Q: What does r²SCAN + spin-orbit coupling give for triclinic C8H14S4 (P-1)?
A: The spin splitting of the valence band is 0.00 meV, the valence-band spin-splitting constant is 0.00 eV Å, the CB spin splitting is 0.00 meV and the spin-splitting coefficient α for conduction electrons is 0.00 eV Å.

Q: What does r²SCAN + spin-orbit coupling give for triclinic C16H10BrNO2 (P-1)?
A: The spin splitting of the valence band is 0.00 meV, the valence-band spin-splitting constant is 0.00 eV Å, the CB spin splitting is 0.00 meV and the spin-splitting coefficient α for conduction electrons is 0.00 eV Å.

Task: estimate the r²SCAN + spin-orbit coupling result for La2SeSF2 (P4mm).
Answer: spin splitting of the valence band 0.00 meV and CB spin splitting 0.00 meV

Q: What does r²SCAN + spin-orbit coupling give for trigonal Cs3NaHg2Cl8 (P-3m1)?
A: The spin splitting of the valence band is 0.00 meV, the valence-band spin-splitting constant is 0.00 eV Å, the CB spin splitting is 0.00 meV and the spin-splitting coefficient α for conduction electrons is 0.00 eV Å.

Task: estimate the r²SCAN + spin-orbit coupling result for Na2BaSnTe4 (I-42m).
Answer: spin splitting of the valence band 3 meV, valence-band spin-splitting constant 0.13 eV Å, CB spin splitting 0.00 meV and spin-splitting coefficient α for conduction electrons 0.05 eV Å

Task: estimate the r²SCAN + spin-orbit coupling result for monoclinic C11H11BrN2O2 (P2_1).
Answer: spin splitting of the valence band 4 meV and CB spin splitting 0.00 meV

Q: What does r²SCAN + spin-orbit coupling give for trigonal Rb3NaAg2H6 (P-3m1)?
A: The spin splitting of the valence band is 0.00 meV, the valence-band spin-splitting constant is 0.00 eV Å, the CB spin splitting is 0.00 meV and the spin-splitting coefficient α for conduction electrons is 0.00 eV Å.

Task: estimate the r²SCAN + spin-orbit coupling result for orthorhombic AgCO2N3 (Pbcm).
Answer: spin splitting of the valence band 0.00 meV, valence-band spin-splitting constant 0.00 eV Å, CB spin splitting 0.00 meV and spin-splitting coefficient α for conduction electrons 0.00 eV Å

Q: What does r²SCAN + spin-orbit coupling give for orthorhombic KPaWO6 (Imma)?
A: The spin splitting of the valence band is 0.00 meV, the valence-band spin-splitting constant is 0.00 eV Å, the CB spin splitting is 0.00 meV and the spin-splitting coefficient α for conduction electrons is 0.00 eV Å.

Q: What does r²SCAN + spin-orbit coupling give for Ra2H2S (P-3m1)?
A: The spin splitting of the valence band is 0.00 meV, the valence-band spin-splitting constant is 0.00 eV Å, the CB spin splitting is 0.00 meV and the spin-splitting coefficient α for conduction electrons is 0.00 eV Å.

Q: What does r²SCAN + spin-orbit coupling give for monoclinic K6H2Cl3F (C2/m)?
A: The spin splitting of the valence band is 0.00 meV, the valence-band spin-splitting constant is 0.00 eV Å, the CB spin splitting is 0.00 meV and the spin-splitting coefficient α for conduction electrons is 0.00 eV Å.

Task: estimate the r²SCAN + spin-orbit coupling result for monoclinic C12H16OSi (P2_1).
Answer: spin splitting of the valence band 0.00 meV and CB spin splitting 0.00 meV

Task: estimate the r²SCAN + spin-orbit coupling result for C8H14N2O2 (P-1).
Answer: spin splitting of the valence band 0.00 meV, valence-band spin-splitting constant 0.00 eV Å, CB spin splitting 0.00 meV and spin-splitting coefficient α for conduction electrons 0.00 eV Å

Task: estimate the r²SCAN + spin-orbit coupling result for tetragonal BaCaZr2O6 (P4/mmm).
Answer: spin splitting of the valence band 0.00 meV, valence-band spin-splitting constant 0.00 eV Å, CB split-off energy 0.076 eV, CB spin splitting 0.00 meV and spin-splitting coefficient α for conduction electrons 0.00 eV Å

Task: estimate the r²SCAN + spin-orbit coupling result for monoclinic platinum tetrabromide (P2/c).
Answer: spin splitting of the valence band 0.00 meV, valence-band spin-splitting constant 0.00 eV Å, CB spin splitting 0.00 meV and spin-splitting coefficient α for conduction electrons 0.00 eV Å

Task: estimate the r²SCAN + spin-orbit coupling result for triclinic PtSBr2 (P-1).
Answer: spin splitting of the valence band 0.00 meV, valence-band spin-splitting constant 0.00 eV Å, CB spin splitting 0.00 meV and spin-splitting coefficient α for conduction electrons 0.00 eV Å

Task: estimate the r²SCAN + spin-orbit coupling result for monoclinic K2Cu2PdCl6 (C2/m).
Answer: spin splitting of the valence band 0.00 meV, valence-band spin-splitting constant 0.00 eV Å, CB spin splitting 0.00 meV and spin-splitting coefficient α for conduction electrons 0.00 eV Å

Q: What does r²SCAN + spin-orbit coupling give for KLaPo2 (R-3m)?
A: The spin splitting of the valence band is 0.00 meV, the valence-band spin-splitting constant is 0.00 eV Å, the CB spin splitting is 0.00 meV and the spin-splitting coefficient α for conduction electrons is 0.00 eV Å.

Q: What does r²SCAN + spin-orbit coupling give for monoclinic Na3In(PO4)2 (P2_1/c)?
A: The spin splitting of the valence band is 0.00 meV, the valence-band spin-splitting constant is 0.00 eV Å, the CB spin splitting is 0.00 meV and the spin-splitting coefficient α for conduction electrons is 0.00 eV Å.

Task: estimate the r²SCAN + spin-orbit coupling result for triclinic C28H22Br4O4 (P-1).
Answer: spin splitting of the valence band 0.00 meV, valence-band spin-splitting constant 0.00 eV Å, CB spin splitting 0.00 meV and spin-splitting coefficient α for conduction electrons 0.00 eV Å

Q: What does r²SCAN + spin-orbit coupling give for benitoite-type KCaP3O9?
A: The spin splitting of the valence band is 2 meV and the CB spin splitting is 0.00 meV.

Task: estimate the r²SCAN + spin-orbit coupling result for rhombohedral BaPb(BO3)2 (R-3).
Answer: spin splitting of the valence band 0.00 meV, valence-band spin-splitting constant 0.00 eV Å, CB spin splitting 0.00 meV and spin-splitting coefficient α for conduction electrons 0.00 eV Å

Q: What does r²SCAN + spin-orbit coupling give for alpha-tin(II) telluride?
A: The spin splitting of the valence band is 140 meV, the valence-band spin-splitting constant is 3.8 eV Å, the CB spin splitting is 170 meV and the spin-splitting coefficient α for conduction electrons is 4.6 eV Å.

Q: What does r²SCAN + spin-orbit coupling give for 1T-zirconium(IV) sulfide?
A: The spin splitting of the valence band is 0.00 meV, the valence-band spin-splitting constant is 0.00 eV Å, the CB spin splitting is 0.00 meV and the spin-splitting coefficient α for conduction electrons is 0.00 eV Å.